Computed values

[r2SCAN+rVV10] C11H12F3NO2 (space group P21, #4): calculated least direct gap = 3.47 eV
[DFT-r2SCAN] W2NiB2 (space group Immm), (011) surface, ending in half a plane of Ni over WB: outer atoms move out from slab middle (Ni) = -0.09 Å
[DFT-r2SCAN] La2Ir4Sn3Sb (space group P-4m2, #115): bulk modulus = 138 GPa
[DFT-r2SCAN] Ca5MgAu6 (space group Immm, #71): elastic constant (C11) = 88.9 GPa, elastic constant (C12) = 39.9 GPa, elastic constant (C13) = 40.8 GPa, elastic constant (C22) = 79.4 GPa, elastic constant (C23) = 54.5 GPa, elastic constant (C33) = 85.7 GPa
[DFT-r2SCAN] BiTiBO5 (space group C2/c): electron density of states mass = 5.8 m_e, effective density of conduction states at 300 K = 3.5e+20 per cm³, distance to the next conduction band = 0.15 eV, hole mass = 1.1 m_e, hole density of states mass = 1.2 m_e, effective density of valence states at 300 K = 3.3e+19 per cm³
[DFT-r2SCAN] MnRhIrGa (space group F-43m, #216): absorption of a small sphere in water (400 to 700 nm) = 12 μm²/μm³, absorption of a small sphere in water (700 to 1350 nm) = 5.6 μm²/μm³
[r2SCAN with HSE06 band edges] La3BO3N2 (space group Pnma, #62), point defect Va_B: zero phonon line (hole capture at charge +1) = 1.13 eV, classical barrier to nonradiative capture (hole capture at charge +1) = 0.02 eV
[DFT-r2SCAN] Sn2Te5 (space group C2/m, #12): shear modulus = 9 GPa, Young's modulus = 23 GPa
[WC] PtCdAgZn (space group P4mm, #99): calculated band gap = 0.00 eV
[DFT-HSE06] Ni2(SeO3)F2 (space group Pnma, #62): sizes of the largest moments within atomic spheres (Ni) = 1.74 μB
[r2SCAN+rVV10] Cs6PdSb2 (space group R-3m, #166): calculated band gap with spin-orbit coupling = 0.00 eV
[r2SCAN+rVV10] Na2PaSnTe4 (space group P2/m): sizes of spin moments (with spin-orbit coupling, Pa) = 0.87 μB, net spin moment (with spin-orbit coupling) = 0.95 μB per formula unit